Calculated properties

## HfNb₃In₂ (P1)
HSEsol results
cell volume: 229.3 Å³
number of formula units Z: 2
volume per atom: 19.11 Å³

## beta-Zr
rev-vdW-DF2 results
cell volume: 44.88 Å³
number of atoms in the cell: 2

## Sr₂YbMgSi₂O₈ (P2₁/c)
r2SCAN results
cell volume: 698.3 Å³
number of atoms in the cell: 56

## CuCrS2 (R3m)
PBEsol results
cell volume (hexagonal axes, 12 atoms): 187.7 Å³

## Hf6CoSb2 (P-62m)
r2SCAN results
cell volume (9 atoms): 183.6 Å³
volume per atom: 20.40 Å³

## LiAg₂Ge (Fm3̄m)
PBE results
cell volume: 266.5 Å³
number of formula units Z: 4

## Tl₂HgSiTe₄ (I4̄2m)
r2SCAN results
cell volume: 523.0 Å³
number of formula units Z: 2

## Hg2ZnSe3 (C2)
PBE results
cell volume (12 atoms): 326.9 Å³

## tetragonal GeS₂ (I4̄2d)
PET-OMAD-S (machine-learned potential) results
cell volume (Z = 4): 281.3 Å³

## LuY3Te4 (Pm-3m)
r2SCAN results
cell volume (8 atoms): 230.5 Å³

## CaAg₂O₄ (I4₁/a)
r2SCAN results
cell volume (28 atoms): 354.8 Å³

## CdSnSb2 (R3m)
SevenNet-l3i5 (machine-learned potential) results
cell volume (hexagonal axes): 436.2 Å³
number of atoms in the cell: 12
volume per atom: 36.35 Å³

## Hf₃Au₅ (P4/mmm)
PBEsol results
cell volume: 145.9 Å³
number of formula units Z: 1

## La₂CuMg (P4/mmm)
MACE-MPA-0 (machine-learned potential) results
cell volume (Z = 1): 109.5 Å³

## Li₈Hg (I4/mmm)
r2SCAN results
cell volume (18 atoms): 343.1 Å³

## CsLiHg₂Cl₆ (R3̄)
r2SCAN+rVV10 results
cell volume (hexagonal axes, 30 atoms): 934.2 Å³